| Formula | Space group | System | Functional | Remark | top zone-centre optical mode [cm-1] | experiment |
|---|---|---|---|---|---|---|
| half-Heusler HfPtGe | - | uniaxial [001] strain of +1.2% | r²SCAN | without LO-TO splitting | 181 | - |
| orthorhombic Nb<sub>11</sub>Mo | Cmmm | - | GGA-PBEsol | without LO-TO splitting | 229 | - |
| SnAu2InSb2 | P-4m2 | - | GGA-PBEsol | without LO-TO splitting | 134 | - |
| tetragonal BaCo<sub>2</sub>Ge<sub>2</sub> | I4/mmm | - | HSEsol | without LO-TO splitting | 325 | - |
| orthorhombic Cu<sub>2</sub>CoSiSe<sub>4</sub> | Pmn2<sub>1</sub> | - | MACE-MPA-0 (machine-learned potential) | not the ground state; without LO-TO splitting | 354 | - |
| orthorhombic Tb<sub>2</sub>GeB<sub>2</sub>O<sub>8</sub> | Pbcn | - | r²SCAN | without LO-TO splitting | 1152 | - |
| Pt3Ni2Au | P4/mmm | at 7.5 GPa | HSE | doubtful; without LO-TO splitting | 266 | - |
| rhombohedral InGaAl₂N₄ | R3̄m, No. 166 | P = 5 GPa | r²SCAN | without LO-TO splitting | 767 | - |
| Ag2CdSiSe3Te | Cm | -1.5% biaxial strain in the (100) plane | GGA-PBEsol | without LO-TO splitting | 402 | - |
| orthorhombic Ga<sub>2</sub>TaSbO<sub>8</sub> | Cmmm | - | r²SCAN | without LO-TO splitting | 838 | - |
| orthorhombic Ir<sub>5</sub>Tl | Cmmm | at the lattice parameters of Pt<sub>5</sub>Tl | PET-OMat-S (machine-learned potential) | without LO-TO splitting | 161 | - |
| BaMgZrSe4 | P4/nbm | +0.8% biaxial strain in the (001) plane | PET-OMat-S (machine-learned potential) | without LO-TO splitting | 323 | - |
| MgTi2Cr | P4/mmm | - | SevenNet-0 (machine-learned potential) | without LO-TO splitting | 287 | - |
| monoclinic InF<sub>4</sub> | C2/m | - | r2SCAN+rVV10 | without LO-TO splitting | 991 | - |
| rhombohedral MoV<sub>2</sub>S<sub>6</sub> | R-3 | uniaxial [11-20] strain of +0.8% | rVV10 | without LO-TO splitting | 411 | - |
| tetragonal ZrCo<sub>2</sub>P<sub>2</sub> | I4/mmm | - | GGA-PBEsol | without LO-TO splitting | 486 | - |
| tetragonal Cs<sub>3</sub>O<sub>4</sub>F | I4/mmm | at the lattice parameters of Rb<sub>3</sub>O<sub>4</sub>F | SevenNet-l3i5 (machine-learned potential) | without LO-TO splitting | 1156 | - |
| Gd2TiO5 | P21/c | - | r²SCAN | without LO-TO splitting | 830 | - |
| triclinic Zn<sub>3</sub>CdGa<sub>2</sub>P<sub>2</sub>N<sub>8</sub> | P1 | - | HSE | without LO-TO splitting | 962 | - |
| Ca2InAlO5 | Cmc21 | - | r²SCAN | without LO-TO splitting | 781 | - |
| Sc4Se3SCl4 | Fmm2 | +2% biaxial strain in the (001) plane | SevenNet-l3i5+D3(BJ) (machine-learned potential) | without LO-TO splitting | 306 | - |
| cubic TiPH | F-43m | - | MACE-MPA-0 (machine-learned potential) | without LO-TO splitting | 504 | - |
| cubic cadmium(II) selenide | F-43m | under uniaxial strain of +3% in the [110] direction, other dimensions fixed | r²SCAN | without LO-TO splitting | 156 | unstrained CdSe (zincblende, F-43m): zone-centre TO phonon = 169 cm⁻¹ (300 K) |
| hexagonal Sr<sub>2</sub>NiCuP<sub>2</sub> | P-6m2 | - | GGA-PBEsol | without LO-TO splitting | 318 | - |
| orthorhombic ordered SnSe<sub>0.8</sub>Te<sub>0.2</sub> | Immm | - | PET-OMat-S (machine-learned potential) | without LO-TO splitting | 141 | - |
| rhombohedral AlB<sub>4</sub>N<sub>4</sub>P | R3m | - | GGA-PBEsol | without LO-TO splitting | 1120 | - |
| tetragonal MgPt<sub>2</sub>Al | P4/mmm | - | PET-OMAD-S (machine-learned potential) | without LO-TO splitting | 336 | - |
| tetragonal Ca<sub>2</sub>AgFeO<sub>3</sub>Se | P4/nmm | - | r²SCAN | has imaginary modes; without LO-TO splitting | 685 | - |
| orthorhombic Na<sub>2</sub>CdCl<sub>4</sub> | Pbam | - | r²SCAN | without LO-TO splitting | 238 | - |
| triclinic LiSeO<sub>4</sub> | P-1 | - | MACE-MPA-0+D3(BJ) (machine-learned potential) | without LO-TO splitting | 852 | - |
| WMo3S8 | P-6m2 | - | DFT-LDA | without LO-TO splitting | 475 | - |
| Na2LiPO4 | I-42m | - | r²SCAN | without LO-TO splitting | 1010 | - |